{"formula": "Lu3TlC", "sg": "Pm-3m", "xc": "r²SCAN", "shortest Lu–C distance [Å]": 2.37, "shortest Lu–Tl distance [Å]": 3.36}
{"formula": "In0.125Al0.875P/In0.125Ga0.875P heterojunction, pseudomorphic on In0.125Ga0.875P(001)", "xc": "HSE06 + spin-orbit coupling", "barrier height for electrons going from the first layer to the second layer [eV]": 0.478, "barrier height for holes going from the first layer to the second layer [eV]": -0.468, "theoretical band gap E_g of the first layer [eV]": 2.187, "theoretical band gap E_g of the second layer [eV]": 2.197}
{"formula": "triclinic C14H16O", "sg": "P-1", "xc": "r²SCAN+rVV10", "VB1–VB2 splitting [eV]": 0.00}
{"formula": "monoclinic Sc3Pt2Ga4", "sg": "C2/m", "xc": "r²SCAN", "shear modulus μ [GPa]": 65.3, "E-modulus [GPa]": 166, "lateral contraction ratio ν": 0.27, "density ρ [g/cm³]": 8.61, "bulk modulus of elasticity [GPa]": 120, "universal anisotropy index A^U": 0.31}
{"formula": "Co3NiAl4", "sg": "P4/mmm", "xc": "r²SCAN", "ρλ along the worst axis [×10⁻¹⁶ Ω m²]": 17.4}
{"formula": "triclinic C20H10O18Sm2", "sg": "P-1", "xc": "r²SCAN+rVV10", "elastic constant C24 [GPa]": -18.9, "elastic constant C25 [GPa]": 0.6, "elastic constant C26 [GPa]": -11.6, "elastic constant C34 [GPa]": -2.1, "elastic constant C35 [GPa]": -3.8, "elastic constant C36 [GPa]": -1.1}
{"formula": "monoclinic Rb2SrCd2O4", "sg": "C2/m", "xc": "r²SCAN+D3(BJ)", "remark": "doubtful", "directionally averaged hole effective mass (harmonic mean) [m₀]": 1.728}
{"formula": "trigonal (NH4)2CrF5·6H2O", "sg": "P-3c1", "xc": "r²SCAN+U+rVV10", "electron effective mass m_n* (density of states) [m₀]": 13, "electron effective density of states (Nc) at 300 K [per cm³]": 1.2e+21, "splitting between the lowest CB and the next like-spin CB [eV]": 0.00, "energy offset to the CBM of the other spin channel [eV]": 0.39, "effective mass (holes) [m₀]": 14, "m_h* (DOS) [m₀]": 14}
{"formula": "orthorhombic C3H3AgN2", "sg": "Pbca", "xc": "r²SCAN+rVV10", "electron effective mass [m₀]": 1.30}
{"formula": "trigonal Cs3SrZn2F9", "sg": "P-3m1", "xc": "r²SCAN", "Cs 5p orbital occupancy per atom": 5.9, "occupied Cs 5p band center relative to the valence band maximum [eV]": -5.01, "Zn 3d orbital occupancy per atom": 10, "occupied Zn 3d band center relative to the valence band maximum [eV]": -2.89, "F 2p orbital occupancy per atom": 5.8, "occupied F 2p band center relative to the valence band maximum [eV]": -1.71}
{"formula": "celestine (SrSO4)", "sg": "Pnma", "case": "Cl on O's site, site 4c at 0.2 0.25 0.54", "xc": "r²SCAN with HSE06 band edges", "charge-state transition level (0/-) referenced to the VBM [eV]": 3.91, "charge-state transition level (0/-) under the CBM [eV]": 4.18}
{"formula": "orthorhombic LiNb3O8 (lithium triniobate)", "sg": "Cmcm", "case": "valence-band holes", "xc": "r²SCAN + spin-orbit coupling", "remark": "The holes are so heavy that they may hop rather than move in bands, which the calculation assumes", "Seebeck coefficient (1e+18 cm⁻³ doping, 300 K) [μV/K]": 738, "Seebeck coefficient (1e+19 cm⁻³ doping, 300 K) [μV/K]": 540, "Seebeck coefficient (1e+20 cm⁻³ doping, 300 K) [μV/K]": 342, "Seebeck coefficient (1e+21 cm⁻³ doping, 300 K) [μV/K]": 146}
{"formula": "rhombohedral ordered Sr0.8Ca0.2O", "sg": "R-3m", "xc": "PBE0", "electronic dielectric constant": 3.36, "lowest zone-center optical phonon frequency [cm^-1]": 70, "maximum phonon frequency ω_max at Γ (with NAC) [cm^-1]": 501}
{"formula": "orthorhombic BaRu2O6", "sg": "Pbam", "xc": "HSE06", "theoretical direct gap E_g^dir [eV]": 1.71}
{"formula": "BaCrTeO6", "sg": "C2", "xc": "Boltzmann equation in r²SCAN+U", "wave-like tunneling fraction of the lattice thermal conductivity at 300 K from the Boltzmann transport equation with r2SCAN+U [%]": 7.73, "mean relative phonon linewidth at 300 K (BTE, r2SCAN+U) [%]": 2.78}
{"formula": "Sr2GaTcO6", "sg": "Fm-3m", "xc": "r²SCAN", "highest pure quadrupole resonance frequency of oxygen [MHz]": 1.23}